Simulation summary

Calculations on tetragonal PdZn (No. 123) (lattice parameters set to NiZn values) with PET-OMAD-S (machine-learned potential) yield a bulk modulus of 386 GPa.
With PBE+D3, we obtain for zinc blende AlP (No. 216) (+1.2% (001) biaxial strain) a volume of 20.8 Å³ per atom.
With r2SCAN, we obtain for rhombohedral Sr3(BO3)2 (No. 167) a density of 4.26 g/cm³, an energy above competing phases of -80 meV/atom and a cohesive energy of 6.26 eV/atom.
Calculations on LiCrGeO4 (Imma) with r2SCAN+U yield a largest atomic moment of 2.43 μB, a magnetisation of 0.00 T and a lead of parallel spins over the best other order of -12 meV per magnetic atom.
Calculations on trigonal LiCuO2 (No. 156) with r2SCAN+rVV10 yield a density of 4.63 g/cm³, an energy above competing phases of 74 meV/atom and a cohesive energy of 4.11 eV/atom.
Calculations on α-MoB2 (No. 191) with r2SCAN yield a density of states within about 0.2 eV of the Fermi level of 0.474 states/eV per atom, a mean Fermi velocity of 6.720 10⁵ m/s, a shear modulus (Hill average) of 174.1 GPa, a Young's modulus (Hill average) of 440.8 GPa, an elastic constant C11 of 626.0 GPa and an elastic constant C12 of 134.0 GPa. Experiment gives MoB2 (phase not stated) a Young's modulus of 569 GPa.
With r2SCAN, we obtain for cubic Ba2MnTiO6 (No. 225) a net moment of 0.00 μB per atom.
With r2SCAN+rVV10, we obtain for orthorhombic NaGaTe2 (No. 33) a change of the mean refractive index with pressure of 82.71 10⁻³ per GPa, a largest stress-optic coefficient of 69.4 per TPa, a largest acousto-optic figure of merit for longitudinal sound of 154.92 10⁻¹⁵ s³/kg and a largest Brillouin figure n⁷p²/ρv of 1926.7 10⁻⁹ m² s/kg.
With HSE06, we obtain for tetragonal Zn2BeCrN4 (No. 82) a theoretical band gap of 2.04 eV.
With PBEsol, we obtain for SrMoSe4 (I41/a) (remark: doubtful: the gap is so narrow that the bands may be inverted) a hole mass (harmonic mean over directions) of 0.811 m_e.
With r2SCAN, we obtain for NaCo2Mn3O8 (C2/m) a volume of 10.3 Å³ per atom.
Calculations on tetragonal LiPdH (No. 98) with r2SCAN yield an energy of formation of -0.39 eV per atom.
With r2SCAN, we obtain for Na2SiSe3 (P-1) an energy of formation of -0.95 eV per atom.
With PBE, we obtain for cubic KVF6 (No. 225) a net moment of 0.00 μB per atom.
Calculations on B1 SrS (strained +1.5% in shear between [001] and [110]) with PBEsol (remark: doubtful) yield a mean electron mass of 0.40 electron masses.
With r2SCAN, we obtain for CuAl2O4 spinel a density of 4.57 g/cm³, an energy above competing phases of 74 meV/atom, a cohesive energy of 5.72 eV/atom and a states at Fermi level of 0.07 per eV per atom. Experiment gives it a density of 4.55 g/cm³ (spinel, X-ray density).
Calculations on monoclinic Cu2IO6 (No. 3) with r2SCAN+rVV10 (remark: the magnetic order is undecided) yield a largest atomic moment of 0.96 μB, a magnetisation of 0.00 T, a size of the spin polarisation at Fermi level of 99 % and a lead of parallel spins over the best other order of -29 meV per magnetic atom.
Calculations on orthorhombic WNiB2 (101) (No. 62) (spin-unpolarized) with r2SCAN yield a work function of 4.60 eV.
Calculations on monoclinic MgSc4In2HfO12 (No. 5) with MACE-MPA-0+D3(BJ) (machine-learned potential) yield a bulk modulus of 111 GPa.
Calculations on RbHS (P4/nmm) with HSE06 yield a theoretical least direct gap of 4.36 eV.
With PET-MAD-S 1.6 (machine-learned potential), we obtain for the (10-10) surface of hexagonal diamond Sn (P63/mmc) (8.0 Å film, hydrogen-capped) a surface energy relative to the bulk and H2 molecules of 0.496 J/m².
Calculations on tetragonal RbKAg2Te2 (No. 99) with HSEsol yield a net moment of 0.00 μB per atom.
With r2SCAN, we obtain for Hf2GeO2 (P-3m1) a density of 10.60 g/cm³, an energy above competing phases of 242 meV/atom, a cohesive energy of 6.77 eV/atom and a states at Fermi level of 0.19 per eV per atom.
Calculations on tetragonal MgPt4Al4 (No. 83) (wavelength: 633, thickness: 10) with PBE yield a chroma C* of 2, a share of sunlight that a flat surface absorbs of 40 %, a share of daylight that a film 10 nm thick passes of 37 % and a width of the hyperbolic range of photon energy of 0.00 eV.